With PBEsol, we obtain for spinel germanium nitride a conventional cell volume (Z = 8) of 557.4 Å³.

Calculations on tetragonal CaRuN [P4_2/mmc, No. 131] with LDA yield a conventional cell volume (Z = 2) of 89.33 Å³ and a volume per atom of 14.89 Å³.

With PET-OMat-S (machine-learned potential), we obtain for cubic OsRhAl2 [Fm-3m, No. 225] a conventional cell volume (16 atoms) of 217.9 Å³.

Calculations on trigonal ordered Mg0.25Zn0.75O [P3m1, No. 156] with MACE-MPA-0+D3(BJ) (machine-learned potential) yield a conventional cell volume (16 atoms) of 193.3 Å³ and a volume per atom of 12.08 Å³.

With r²SCAN+rVV10, we obtain for Zn2Sn2SbP3 [Pmm2] a conventional cell volume of 194.3 Å³ and a number of atoms in the cell of 8.

Calculations on MgCdZn4Se6 [P3m1] with HSE06 yield a conventional cell volume (Z = 1) of 294.8 Å³.

With r2SCAN, we obtain for trigonal InGaAs2N4 [P3m1, No. 156] a conventional cell volume (8 atoms) of 110.2 Å³.

With PET-OMAD-S (machine-learned potential), we obtain for trigonal HfTiSi2C4 [P3m1, No. 156] a conventional cell volume (8 atoms) of 98.62 Å³.